Simulation summary

MgYAuGa (F4̄3m) (ε = +2% along [110], all other strain components zero) was studied in r2SCAN, where its softest optical mode frequency at q = 0 (negative if unstable) equals 75.58 cm-1. Within r2SCAN, Ba₂ZnF₆ (P3̄m1) (uniaxial [0001] strain of -0.75%) is found to have a softest optical mode frequency at q = 0 (negative if unstable) of -36.31 cm-1, an ε∞ (isotropic average) of 2.577, a long-wavelength index of refraction (isotropic average) of 1.605 and a linear birefringence (e-ray index minus o-ray index) of -0.001. Within PBEsol, LuTi₂Ga₄ (I4/mmm) (uniaxial [001] strain of +3.6%) is found to have a softest optical mode frequency at q = 0 (negative if unstable) of 65.35 cm-1. AuIn₂SbTe₂ (I4̄m2) (lattice parameters set to AgIn₂SbTe₂ values) was studied in r2SCAN, where its softest optical mode frequency at q = 0 (negative if unstable) equals 19.08 cm-1. Ca₃Sc₄O₉ (R3) was studied in MACE-MPA-0 (machine-learned potential), where its softest optical mode frequency at q = 0 (negative if unstable) equals 114.3 cm-1. BaAu2Ga2 (I4/mmm) (+0.75% uniaxial strain along [001]) was studied in PBEsol, where its softest optical mode frequency at q = 0 (negative if unstable) equals 58.80 cm-1. 3R-TaS₂ (ε = -3% along [0001], all other strain components zero) was studied in r2SCAN+D3(BJ), where its softest optical mode frequency at q = 0 (negative if unstable) equals 235.9 cm-1. Cs₂SeI₄ (I4/mmm) ((001) in-plane biaxial strain of +3%) was studied in r2SCAN, where its softest optical mode frequency at q = 0 (negative if unstable) equals 17.52 cm-1, its ε∞ (isotropic average) equals 3.389 and its long-wavelength index of refraction (isotropic average) equals 1.841. Fr3Cs3H2F4 (C2/m) was studied in PBEsol, where its softest optical mode frequency at q = 0 (negative if unstable) equals 29.43 cm-1, its ε∞ (isotropic average) equals 2.808 and its long-wavelength index of refraction (isotropic average) equals 1.676. CuScS₂ (I4̄2d) (lattice parameters set to CuInS₂ values) was studied in r2SCAN, where its softest optical mode frequency at q = 0 (negative if unstable) equals 67.77 cm-1. H (I4/mmm) (pressure: 1 GPa) was studied in LDA, where its softest optical mode frequency at q = 0 (negative if unstable) equals 244.0 cm-1. Mg₂HgZnTe₄ (Pmm2) ((100) in-plane biaxial strain of +1.6%, no out-of-plane cell relaxation) was studied in r2SCAN, where its softest optical mode frequency at q = 0 (negative if unstable) equals 28.13 cm-1. Within PBEsol, PoGa₂S₄ (I4/m) ((001) in-plane biaxial strain of +2.4%) is found to have a softest optical mode frequency at q = 0 (negative if unstable) of 90.85 cm-1, an ε∞ (isotropic average) of 7.453, a long-wavelength index of refraction (isotropic average) of 2.730 and a linear birefringence (e-ray index minus o-ray index) of -0.381. AuAsS₂ (Pm) was studied in SevenNet-l3i5+D3(BJ) (machine-learned potential) (remark: doubtful: it relaxed to a cell whose proportions differ from the given one's by over 8%), where its softest optical mode frequency at q = 0 (negative if unstable) equals 57.27 cm-1. Ga₂InNSb₂ (Imm2) was studied in PET-MAD-S 1.6 (machine-learned potential), where its softest optical mode frequency at q = 0 (negative if unstable) equals 60.75 cm-1. NiPt₂Au₉ (C2/m) ((001) in-plane biaxial strain of +3%) was studied in r2SCAN, where its softest optical mode frequency at q = 0 (negative if unstable) equals 43.85 cm-1.